First-principles data

Heusler Cu2TiIn(110) (Cu2TiIn-terminated, with Cu2TiIn beneath) was studied in r²SCAN, where its surface energy equals 1.54 J/m².

La3NiInS7(10-10) [P63] (S-terminated, with S and La beneath) was studied in r²SCAN, where its surface energy equals 0.62 J/m².

Within r²SCAN, Mg4NiSn(010) [Immm] (spin polarisation off) is found to have a surface energy of 0.68 J/m².

PtBeGe(211) [F-43m] was studied in r²SCAN, where its surface energy equals 1.06 J/m².

Within r²SCAN, ScIrGa(10-10) [P-62m] (18.2 Å thick layer) is found to have a surface energy of 1.71 J/m².

HfTaN(210) [P4/nmm] was studied in GGA-PBEsol, where its surface energy equals 2.48 J/m².

The (010) surface of LaMg2Ni [Cmcm] (ending in La over 2 Mg) was studied in r²SCAN, where its surface energy equals 0.92 J/m².

Within r²SCAN, Cu2WO5(10-1) [C2/m] is found to have a surface energy of 0.29 J/m².

Sc4ZrCu5(110) [P4/mmm] (9.0 Å thick layer) was studied in GGA-PBEsol, where its surface energy equals 1.46 J/m².

Within PET-OMat-S (machine-learned potential), MnFeNiGa(110) [F-43m] (6.0 Å thick layer) is found to have a surface energy of 1.77 J/m².

Within r2SCAN+rVV10, Re4As6Se3(02-21) [R3m] is found to have a surface energy of 1.27 J/m².

Within r²SCAN, CuTiGe(010) [Pnma] (7.6 Å thick layer) is found to have a surface energy of 1.90 J/m².

Within r2SCAN+U, La2FeGaO6(001) [P21/c] is found to have a surface energy of 1.25 J/m².

Within r²SCAN, TiSiC2(10-13) [P3m1] (remark: may be polar) is found to have a surface energy of 2.04 J/m².

Within r²SCAN, CaIr2O6(10-11) [P-31m] (13.2 Å thick layer) (remark: doubtful) is found to have a surface energy of 0.87 J/m².

Within HSE, Ti4SbN2S(11-20) [P-6m2] (4.8 Å thick layer) (remark: doubtful: it includes the strain energy of another functional's geometry) is found to have a surface energy of 1.51 J/m².